Formula & Symmetry & Theory & Remark & Result \\
\hline
hexagonal Gd2Ni12P7 & P-6 & DFT-r2SCAN & - & 11 component of the elastic stiffness tensor in Voigt notation 303 GPa; 12 component of the elastic stiffness tensor in Voigt notation 141 GPa; 13 component of the elastic stiffness tensor in Voigt notation 122 GPa; 33 component of the elastic stiffness tensor in Voigt notation 274 GPa; 44 component of the elastic stiffness tensor in Voigt notation 73.9 GPa \\
rhombohedral Sc4Ru2RhSn & R-3m & DFT-r2SCAN & - & 11 component of the elastic stiffness tensor in Voigt notation 203 GPa; 12 component of the elastic stiffness tensor in Voigt notation 108 GPa; 13 component of the elastic stiffness tensor in Voigt notation 89.1 GPa; 33 component of the elastic stiffness tensor in Voigt notation 214 GPa; 44 component of the elastic stiffness tensor in Voigt notation 54.6 GPa; 14 component of the elastic stiffness tensor in Voigt notation -13.9 GPa \\
MgZrAgAu & F-43m & DFT-r2SCAN & - & 11 component of the elastic stiffness tensor in Voigt notation 142 GPa; 12 component of the elastic stiffness tensor in Voigt notation 101 GPa; 44 component of the elastic stiffness tensor in Voigt notation 58.8 GPa \\
rhombohedral NiMnCr2O6 & R3 & r2SCAN+U & - & 15 component of the elastic stiffness tensor in Voigt notation -0.2 GPa \\
orthorhombic AgHf2TeO8 & Cmmm & DFT-r2SCAN & elastically unstable & 44 component of the elastic stiffness tensor in Voigt notation -7.5 GPa; 55 component of the elastic stiffness tensor in Voigt notation 64.3 GPa; 66 component of the elastic stiffness tensor in Voigt notation 45.0 GPa \\
AuSe2 & P21/m & DFT-r2SCAN & - & 44 component of the elastic stiffness tensor in Voigt notation 19.6 GPa; 55 component of the elastic stiffness tensor in Voigt notation 8.3 GPa; 66 component of the elastic stiffness tensor in Voigt notation 17.3 GPa; 15 component of the elastic stiffness tensor in Voigt notation 1.6 GPa; 25 component of the elastic stiffness tensor in Voigt notation 0.2 GPa; 35 component of the elastic stiffness tensor in Voigt notation 3.9 GPa \\
monoclinic Au6Zn5Al & C2/m & DFT-r2SCAN & - & 44 component of the elastic stiffness tensor in Voigt notation 52.1 GPa; 55 component of the elastic stiffness tensor in Voigt notation 20.0 GPa; 66 component of the elastic stiffness tensor in Voigt notation 50.8 GPa; 15 component of the elastic stiffness tensor in Voigt notation 20.3 GPa; 25 component of the elastic stiffness tensor in Voigt notation -2.4 GPa; 35 component of the elastic stiffness tensor in Voigt notation -14.3 GPa \\
tetragonal Sr5Pd2Ga & I4/mcm & DFT-r2SCAN & - & 11 component of the elastic stiffness tensor in Voigt notation 46.6 GPa; 12 component of the elastic stiffness tensor in Voigt notation 25.5 GPa; 13 component of the elastic stiffness tensor in Voigt notation 20.4 GPa; 33 component of the elastic stiffness tensor in Voigt notation 45.6 GPa; 44 component of the elastic stiffness tensor in Voigt notation 18.4 GPa; 66 component of the elastic stiffness tensor in Voigt notation 20.7 GPa \\
orthorhombic YScGa3 & Cmcm & DFT-r2SCAN & - & 44 component of the elastic stiffness tensor in Voigt notation 64.6 GPa; 55 component of the elastic stiffness tensor in Voigt notation 66.3 GPa; 66 component of the elastic stiffness tensor in Voigt notation 47.5 GPa \\
triclinic copper(II) tungstate & - & DFT-r2SCAN & - & 45 component of the elastic stiffness tensor in Voigt notation 5.6 GPa; 46 component of the elastic stiffness tensor in Voigt notation 0.9 GPa; 56 component of the elastic stiffness tensor in Voigt notation -2.5 GPa \\
tetragonal In4GeS3 & I4/mmm & DFT-r2SCAN & - & 11 component of the elastic stiffness tensor in Voigt notation 117 GPa; 12 component of the elastic stiffness tensor in Voigt notation 42.1 GPa; 13 component of the elastic stiffness tensor in Voigt notation 41.8 GPa; 33 component of the elastic stiffness tensor in Voigt notation 120 GPa; 44 component of the elastic stiffness tensor in Voigt notation 31.5 GPa; 66 component of the elastic stiffness tensor in Voigt notation 32.2 GPa \\
monoclinic BiScS2 & P2/c & r2SCAN+rVV10 & - & 11 component of the elastic stiffness tensor in Voigt notation 194 GPa; 12 component of the elastic stiffness tensor in Voigt notation 31.4 GPa; 13 component of the elastic stiffness tensor in Voigt notation 50.0 GPa; 22 component of the elastic stiffness tensor in Voigt notation 99.3 GPa; 23 component of the elastic stiffness tensor in Voigt notation 42.0 GPa; 33 component of the elastic stiffness tensor in Voigt notation 94.5 GPa \\